formula, space group, functional, result
Li2Mn2Tl13O3, C2/m, r2SCAN, theoretical VBM–CBM gap 0.00 eV
LaAg(IO3)4, Cc, r2SCAN, optical dielectric constant 3.99